At the DFT-r2SCAN level, double perovskite Sr2CaWO6 (P21/c, monoclinic) (absolute temperature 600 K) shows a median free path (heat carriers) of 12 nm, a median speed (heat carriers) of 2.9 km/s and a median lifetime (heat carriers) of 3.6 ps. According to DFT-r2SCAN, otavite (CdCO3) (absolute temperature 300 K) has a median free path (heat carriers) of 16 nm, a median speed (heat carriers) of 2.3 km/s and a median lifetime (heat carriers) of 6.6 ps. According to DFT-r2SCAN, CaIn2TiO6 (R3, rhombohedral) (absolute temperature 600 K) has a median free path (heat carriers) of 32 nm, a median speed (heat carriers) of 3.3 km/s and a median lifetime (heat carriers) of 8.1 ps. At the DFT-r2SCAN level, SrAl2SiO3N2 (P212121) (at 300 K) shows a median free path (heat carriers) of 7.0 nm, a median speed (heat carriers) of 2.7 km/s and a median lifetime (heat carriers) of 3.4 ps. According to DFT-r2SCAN, LaYO2Se (P21/m, monoclinic) (absolute temperature 300 K) has a median free path (heat carriers) of 27 nm, a median speed (heat carriers) of 2.5 km/s and a median lifetime (heat carriers) of 11 ps. At the r²SCAN+U level, MgFeAlO4 (P4122) (at 600 K) shows a median free path (heat carriers) of 62 nm, a median speed (heat carriers) of 5.1 km/s and a median lifetime (heat carriers) of 8.9 ps. At the DFT-r2SCAN level, Ca2OsH6 (Fm-3m, cubic) (absolute temperature 300 K) shows a median free path (heat carriers) of 36 nm, a median speed (heat carriers) of 2.6 km/s and a median lifetime (heat carriers) of 14 ps. According to DFT-r2SCAN, KPdZrF7 (Pnna, orthorhombic) (absolute temperature 300 K) has a median free path (heat carriers) of 2.5 nm, a median speed (heat carriers) of 1.8 km/s and a median lifetime (heat carriers) of 1.2 ps. At the DFT-r2SCAN level, Mg3Al14O24 (Cm, monoclinic) (absolute temperature 600 K) shows a median free path (heat carriers) of 48 nm, a median speed (heat carriers) of 5.9 km/s and a median lifetime (heat carriers) of 7.3 ps. According to r²SCAN+rVV10, W3MoSe4S4 (P3m1, trigonal) (absolute temperature 600 K) has a median free path (heat carriers) of 120 nm, a median speed (heat carriers) of 2.8 km/s and a median lifetime (heat carriers) of 28 ps. According to DFT-r2SCAN, Cs2Mo3O9(SeO3) (P63) (at 300 K) has a median free path (heat carriers) of 4.4 nm, a median speed (heat carriers) of 1.6 km/s and a median lifetime (heat carriers) of 4.3 ps. According to DFT-r2SCAN, RbErO2 (R-3m, rhombohedral) (absolute temperature 300 K) has a median free path (heat carriers) of 20 nm, a median speed (heat carriers) of 2.4 km/s and a median lifetime (heat carriers) of 9.2 ps. According to DFT-r2SCAN, CaB4O7 (Pmn21, orthorhombic) (absolute temperature 300 K) has a median free path (heat carriers) of 12 nm, a median speed (heat carriers) of 3.8 km/s and a median lifetime (heat carriers) of 3.7 ps. At the DFT-r2SCAN level, NaSr3RuO6 (R-3c, rhombohedral) (absolute temperature 600 K) shows a median free path (heat carriers) of 15 nm, a median speed (heat carriers) of 3.1 km/s and a median lifetime (heat carriers) of 3.9 ps. According to DFT-r2SCAN, TeO3 (Pnna) (at 600 K) has a median free path (heat carriers) of 45 nm, a median speed (heat carriers) of 2.9 km/s and a median lifetime (heat carriers) of 15 ps. According to DFT-r2SCAN, GdBi2AuO6 (P2/m, monoclinic) (absolute temperature 300 K) has a median free path (heat carriers) of 37 nm, a median speed (heat carriers) of 2.1 km/s and a median lifetime (heat carriers) of 16 ps. According to r²SCAN+U, orthorhombic GdFeO3 (absolute temperature 300 K) has a median free path (heat carriers) of 52 nm, a median speed (heat carriers) of 2.9 km/s and a median lifetime (heat carriers) of 16 ps.